First-principles data

DFT (PBEsol) gives FePt2Zn (space group P4/mmm, no. 123) a c12 of 105.6 GPa, a c13 of 180.2 GPa, a c33 of 279.4 GPa, a c44 of 108.1 GPa, a maximum site-projected spin moment of 2.960 Bohr magnetons and a Poisson's ratio (Voigt–Reuss–Hill average) of 0.320.

r2SCAN meta-GGA gives BaSrMg10 (space group Pmmm) a Ba 5p orbital occupancy per atom of 6.0 and a Ba 5p-band center vs. EF (occupied states) of -13.93 eV.

r2SCAN meta-GGA predicts that monoclinic Ba2BiTaO6 (remark: without LO-TO splitting) has a highest phonon wavenumber at q = 0 (without LO–TO splitting) of 774 cm^-1.

PBEsol+SOC gives Zr2IrSi2 (space group P4/mbm, no. 127) an unscreened plasma energy ħω_pl of 2.2 eV, an rms Fermi velocity of 0.24 ×10⁶ m/s, a N(EF) for both spins of 0.53 per eV per atom, an Eliashberg coupling constant λ of 0.36, a λtr of 0.38 and an energy below which phonons contribute 50% of the transport coupling constant λtr of 18 meV.